Formula & Symmetry & Case & Theory & Remark & Result & experiment \\
\hline
TiTaMnRh & P4mm & - & r²SCAN & - & permittivity at 633 nm (ε1) 9.2; permittivity at 633 nm (ε2) 22 & - \\
Ba3InSe4Br & I4/mcm & bromine antisite on the selenium site & DD-RSH-CAM & - & transition level above valence band (+1/-1) 2.84 eV; transition level below conduction band (+1/-1) 0.89 eV & - \\
Cu4InGa & C2/m & - & r²SCAN & - & states at the Fermi level 0.28 per eV per atom & - \\
WIr2Co & I4/mmm & - & r²SCAN & - & formation energy -0.2 eV per atom & - \\
Y2Sc2Ga2O & I4/mmm & - & r²SCAN & - & formation energy -1.5 eV per atom & - \\
Na3Tl3HgBr8 & R-3m & - & r²SCAN+rVV10 & - & electrons per atom (filled shells, Tl 6s) 1.9; band centre from the valence band top (filled shells, Tl 6s) -3.58 eV; electrons per atom (filled shells, Tl 6p) 0.8; electrons per atom (filled shells, Hg 5d) 10; band centre from the valence band top (filled shells, Hg 5d) -5.83 eV; electrons per atom (filled shells, Br 4p) 5.5 & - \\
ThNi5 & P6/mmm & (21-31) surface & r²SCAN & - & work function 4.0 eV & - \\
K2Sc2HfSe6 & C2/m & - & r²SCAN+rVV10 & - & distance to the next valence band 0.00 eV & - \\
KCdGeAs2 & P-1 & - & r²SCAN & - & shear modulus 16 GPa; Young's modulus 40 GPa & - \\
K3Ag3As2 & R-3m & - & r²SCAN+rVV10 & - & field gradient Vzz (Ag) -18.8 ×10²¹ V/m²; field gradient's asymmetry (Ag) 0.20; field gradient Vzz (As) 4.01 ×10²¹ V/m²; field gradient's asymmetry (As) 0.00; quadrupole coupling size (As) 30.2 MHz; highest NQR line (As) 15.1 MHz & - \\
Ti2InN & R-3m & - & r²SCAN & - & net magnetic moment 0.0 μB per atom & - \\
Ti2Mg5 & R-3m & - & MACE-MPA-0 (machine-learned potential) & without LO-TO splitting & highest zone-center phonon frequency 259 cm⁻¹ & - \\
KSrVCl6 & P-31c & - & r²SCAN+U+rVV10 & - & electron mass (in the ab plane) 12 m_e; electron mass (along c) 12 m_e & - \\
LuNa2GaS4 & I-4 & with the lattice vectors of LuAg2GaS4 & r²SCAN & - & lowest optical phonon at the zone centre (negative if imaginary) 42.99 cm⁻¹ & - \\
hexagonal close-packed Ni & - & double counting: fixed, kelvin: 600 & r²SCAN+DMFT at 600 K with a fixed double counting, paramagnetic & - & paramagnet's gap by DMFT 0.0 eV; paramagnet's largest lasting local moment along one axis by DMFT 0.29 μB & Ni (Fm-3m): band gap = 0 eV (a metal, no gap) \\
MgAs4 & P41212 & - & HSE06 & - & calculated least direct gap 1.46 eV; calculated band gap with spin-orbit coupling 1.40 eV & - \\
paraelectric K2SeO4 & - & - & r²SCAN shifted to the HSE06 gap & - & onset of direct absorption at 1 per μm 6.86 eV; calculated onset above band gap 0.87 eV; onset of direct absorption at 10 per μm 7.20 eV; direct absorption at 589 nm 0.00 per μm; efficiency of an ideal solar cell 0.5 μm thick by direct absorption 0.0 % & - \\
kesterite-type Ag2ZnGeS4 & - & - & AMSET without the carriers' screening of phonons (r²SCAN's bands fitted to HSE06's, with spin-orbit coupling) & - & share of polar phonons in the pure crystal's scattering of holes at 600 K 83 %; ratio of the best axis's peak power factor with holes at 600 K by AMSET to the worst axis's at that doping 1.6; peak power factor with holes at 600 K by AMSET along the best axis 12.5 μW/(cm K²); conductivity with 10¹⁹ holes per cm³ at 600 K by AMSET 8 S/cm; mobility with 10¹⁹ holes per cm³ at 600 K by AMSET 5 cm²/(V s) & - \\
Ba2Pt2Pd2As3 & I-4m2 & - & PBEsol & - & formation energy -0.8 eV per atom & - \\
BaMgTiSe4 & P4/nbm & - & r²SCAN & - & lowest optical phonon at the zone centre (negative if imaginary) 32.10 cm⁻¹; mean electronic relative permittivity 4.702; long-wavelength refractive index (mean over directions) 2.168; birefringence (extraordinary less ordinary index) -0.028 & - \\
Cs2NdTbTe4 & P-3m1 & - & HSE06 & 4f levels left out & calculated band gap 1.9 eV & - \\
TiTa2C2 & C2/c & - & r²SCAN & - & plasma frequency 3.65 eV; rms Fermi velocity 3.44 ×10⁵ m/s; resistivity times mean free path 14.1 ×10⁻¹⁶ Ω m²; lowest plasma frequency 2.89 eV; highest plasma frequency 4.82 eV; resistivity times mean free path along best axis 9.20 ×10⁻¹⁶ Ω m² & - \\
InP & - & vacancy-nitrogen pair (V_{In}–N_{P}) & HSE06 & N_P–v_In(+3) can rearrange into a lower defect; the host may rearrange around N_P–v_In(+3); N_P–v_In can rearrange into a lower defect; v_In(0) can rearrange into a lower defect; the host may rearrange around v_In(0); v_In can rearrange into a lower defect & binding energy (positive if they attract) (N_P(0) + v_In(0) + 3 h⁺ → N_P–v_In(+3)) 2.03 eV & - \\
interface of potassium tantalate with silver tantalate on KTaO3(001) & - & - & a dielectric-dependent hybrid + SOC & this method failed a lab check: barrier for electrons & electron barrier from the first layer into the second 0.149 eV & - \\